LDA predicts that Al$_4$Se$_3$S$_3$ in Cm, no. 8 has a unit cell volume of 410.8 Å³, a number of formula units Z of 2 and a volume per atom of 20.54 Å³. HSE06 predicts that Ni$_6$AgSb in P$\bar{6}$m2, no. 187 (remark: doubtful) has a unit cell volume of 106.7 Å³, a number of formula units Z of 1 and a volume per atom of 13.34 Å³. r2SCAN gives MgCuAs in Pnma, no. 62 a unit cell volume (Z = 4) of 194.5 Å³. r2SCAN predicts that CaMnAs in P4/nmm, no. 129 has a unit cell volume of 125.1 Å³, a number of formula units Z of 2 and a volume per atom of 20.85 Å³.